orthorhombic SrCaMgAs2 [Cmc2_1] | HSE06 with spin–orbit coupling | undoped conductivity over relaxation time (a, 900 K) 0.00065 ×10¹⁸ per Ω m s | undoped conductivity over relaxation time (b, 900 K) 0.00018 ×10¹⁸ per Ω m s | undoped conductivity over relaxation time (c, 900 K) 0.00043 ×10¹⁸ per Ω m s
Sr6N3Cl2F [P-3m1] | HSE06 hybrid DFT | calculated band gap 2.77 eV
Sr3Au2Mg2P4 [P-3m1] | HSE06 hybrid DFT | lowest optical phonon at the zone centre (negative if imaginary) 45.88 cm⁻¹
monoclinic Ni2Cu3Au4 [C2/m] | r2SCAN meta-GGA | nearest neighbours (Ni–Cu) 2.57 Å | nearest neighbours (Cu–Au) 2.59 Å | nearest neighbours (Ni–Au) 2.62 Å
monoclinic YMg5Au6 [P2/m] | r2SCAN meta-GGA | volume 18.6 Å³/atom
trigonal Sr3OS2 [P-3m1] | MS2 (remark: doubtful: it includes the strain energy of another functional's geometry) | energy of formation -2.39 eV/atom
gamma′-TiCo3, +2.4% biaxial (110) strain at constant perpendicular cell length | r2SCAN meta-GGA (remark: doubtful; without LO-TO splitting) | top optical phonon 279 cm-1
tetragonal Zr9Pd11 [I4/m] | r2SCAN meta-GGA | unscreened plasma energy of free electrons 2.32 eV | lowest plasmon 12.16 eV | plasmonic quality −ε1/ε2 at 633 nm 0.08 | sunlight absorbed by an opaque piece 44 % | daylight through a 10 nm film 34 % | width of hyperbolic range 0.00 eV
cubic ZrPt2Zn [Fm-3m] | HSE06 hybrid DFT | density of states within about 0.2 eV of the Fermi level 0.393 states/eV per atom | mean Fermi velocity 8.477 10⁵ m/s
tetragonal LaAg2GaGe [P4/nmm] | r2SCAN meta-GGA | states at the Fermi level per eV per atom of its element (Ge 4p) 0.41
rucklidgeite (PbBi2Te4) [R-3m] | r2SCAN with spin–orbit coupling (remark: The undoped crystal's own electrons and holes change the coefficient by 10 μV/K or more up to 10¹⁹ per cm³ at 300 K, up to 10²⁰ at 600 K and up to 10²⁰ at 900 K, and the second set's often at heavier doping and lower temperature too. Those values hang on the gap, and on giving electrons and holes the same relaxation time. r2SCAN usually makes a gap too narrow. HSE06 gives these bands a gap of 0.11 eV) | undoped Seebeck coefficient (a, 600 K) 26 μV/K | undoped Seebeck coefficient (a, 900 K) 20 μV/K | undoped Seebeck coefficient (c, 300 K) 320 μV/K | undoped Seebeck coefficient (c, 600 K) 290 μV/K | undoped Seebeck coefficient (c, 900 K) 227 μV/K
tetragonal SrN2 [I4/mmm] | r2SCAN meta-GGA | volume 15.4 Å³/atom
orthorhombic Mg3ZnO4 [Pmmm], at 300 kelvin | r2SCAN meta-GGA | frequency below which heat is carried (50%) 82 cm-1 | frequency below which heat is carried (90%) 357 cm-1
orthorhombic C2H6ClN5 [P2_12_12_1] | r2SCAN+rVV10 shifted to the HSE06 gap | refractive index at long wavelengths 1.73 | electronic permittivity 2.98 | refractive index at 589 nm 1.76 | birefringence at long wavelengths 0.238 | birefringence at 589 nm 0.262 | Abbe number 32
monoclinic CsAgTe2 [C2/m] | HSE06 hybrid DFT | calculated band gap 0.83 eV
Pd4AgZn3 [Pmmm] | r2SCAN meta-GGA | energy of formation -0.47 eV/atom
tetragonal Cr2NiIn [P4mm] | r2SCAN meta-GGA | net moment 0.00 μB/atom
monoclinic RbCaTaS4 [P2_1/m] | r2SCAN+rVV10 | mean Bader basin volume (Rb) 28.5 Å³ | mean Bader basin volume (Ca) 14.1 Å³ | mean Bader basin volume (Ta) 14.1 Å³ | mean Bader basin volume (S) 34.7 Å³
LuCrO4Cl [C2/m] | r2SCAN shifted to the HSE06 gap | refractive index at long wavelengths 2.15 | electronic permittivity 4.61 | refractive index at 589 nm 2.27 | birefringence at long wavelengths 0.176 | birefringence at 589 nm 0.205 | onset of direct absorption at 1 per μm 2.93 eV
Y6C2S [C2/m] | r2SCAN meta-GGA | electrons per atom (filled shells, Y 4d) 1.9 | band centre from the Fermi level (filled shells, Y 4d) -1.94 eV | electrons per atom (filled shells, C 2p) 3.4 | band centre from the Fermi level (filled shells, C 2p) -2.20 eV | electrons per atom (filled shells, S 3p) 4.6 | band centre from the Fermi level (filled shells, S 3p) -5.24 eV
tetragonal CsCuC2 [P4/mmm] | DFT (PBEsol) | bulk modulus 30 GPa
tetragonal NbZnGa(100) surface [P4/nmm], 9.2 Å thick | optB88-vdW (remark: doubtful: it includes the strain energy of another functional's geometry) | surface energy 2.08 J/m2
PtCdSi [P4/nmm], neutral Pt vacancy | r2SCAN with the RPA's correction | energy of a vacancy of Pt with the RPA's correction 2.63 eV
PS [P21/c] | r2SCAN+rVV10 | bulk modulus 14 GPa